Simulation summary

Q: What does HSE06 with spin–orbit coupling give for n-type conduction in Ta2La2O7F2 (space group #12)?
A: The Seebeck coefficient at 300 K and a carrier concentration of 1e+18 cm⁻³ is -660 μV K⁻¹, the Seebeck coefficient at 300 K and a carrier concentration of 1e+19 cm⁻³ is -463 μV K⁻¹, the Seebeck coefficient at 300 K and a carrier concentration of 1e+20 cm⁻³ is -274 μV K⁻¹ and the Seebeck coefficient at 300 K and a carrier concentration of 1e+21 cm⁻³ is -107 μV K⁻¹.

Task: estimate the r²SCAN result for Na3CmV2O8 (space group P21/c).
Answer: distance between the nearest vanadium and oxygen atoms 1.67 Å, distance between the nearest sodium and oxygen atoms 2.29 Å and Cm–O nearest-neighbor distance 2.33 Å

Task: estimate the r2SCAN with spin–orbit coupling result for C10H16O5 (space group #4).
Answer: spin-splitting energy ΔE (VB) 0.00 meV and CB spin splitting 0.00 meV

Task: estimate the r2SCAN+U result for Li2NiW2O8 (space group P-1).
Answer: absolute value of the nuclear quadrupole coupling constant of nickel 9.74 MHz, highest nuclear quadrupole resonance frequency of nickel 5.39 MHz, electric field gradient Vzz at W 23.1 ×10²¹ V/m² and asymmetry parameter of the electric field gradient at W 0.49

Task: estimate the r2SCAN+U shifted to the HSE06 gap result for MnBPO6H2 (space group #154).
Answer: static refractive index n(0) 1.61, clamped-ion dielectric permittivity ε(∞) 2.60, optical constant n at 589 nm 1.63, Δn (long-wavelength limit) 0.016, refractive-index anisotropy at 589 nm 0.017 and V-number 78

Task: estimate the r2SCAN with HSE06 band edges result for Ni3Ge on O-terminated diamond(110) (remark: this method failed its lab check).
Answer: barrier height ΦBn 4.10 eV and barrier height ΦBp 1.20 eV

Q: What does r2SCAN+rVV10 give for a (110)-oriented surface of Al2TeSe4 (space group #87) (terminated by a half-occupied layer of Te, with Se beneath, from the bulk band edges)?
A: The surface EA is 3.7 eV.

Q: What does r2SCAN+U give for Cr3Am(BO3)4 (space group C2)?
A: The effective density of states for holes at T = 300 K is 3.3e+20 cm^-3, the separation of the two highest valence bands in the VBM spin channel is 0.02 eV and the energy distance to the opposite-spin VBM is 1.51 eV.

Q: What does r2SCAN+rVV10 give for C9H11N3O2S (space group #2)?
A: The average Bader volume of C is 9.2 Å³, the average Bader volume of H is 4.9 Å³, the average Bader volume of O is 16.2 Å³, the average Bader volume of N is 12.4 Å³ and the average Bader volume of S is 30.8 Å³.

Q: What does r²SCAN give for AgBSe2 (space group #4)?
A: The effective mass of electrons along the crystallographic b axis is 0.37 m₀, the me* (9° from [10−1]) is 1.2 m₀ and the electron effective mass at 21° from the normal to the bc plane is 1.9 m₀.

Task: estimate the DD-RSH-CAM result for N_i in Be2SrN2 (space group #140).
Answer: E(1+/0) - E_VBM 1.38 eV, E_CBM - E(1+/0) 2.46 eV, E(0/1-) - E_VBM 2.13 eV and E_CBM - E(0/1-) 1.71 eV

Q: What does r²SCAN give for GaAl4P5 (space group #82) (on the lattice of Al4GaAs5)?
A: The ⟨dNN⟩ is 2.456 Å and the P-site bond length averaged over the 4 nearest neighbours is 2.458 Å.

Task: estimate the r²SCAN result for W2TlNaO8 (space group #13).
Answer: c-axis electron effective mass 2.4 m₀, effective mass of electrons along the crystallographic b axis 4.5 m₀ and a-axis electron effective mass 35 m₀

Task: estimate the r²SCAN result for a (101)-oriented surface of Zn2SiO4 phase II (terminated by a half-occupied layer of Zn, with Zn and O beneath, from the bulk band edges).
Answer: surface EA 3.4 eV

Q: What does r2SCAN+rVV10 give for ScMgTlCl6 (space group #163)?
A: The ⟨q_Bader⟩(Tl) is 0.80 e, the ⟨q_Bader⟩(Mg) is 1.74 e, the ⟨q_Bader⟩(Sc) is 2.02 e and the ⟨q_Bader⟩(Cl) is -0.76 e.

Task: estimate the HSE06 with spin-orbit coupling result for CdMgTe2 (space group #115).
Answer: theoretical energy band gap 2.1 eV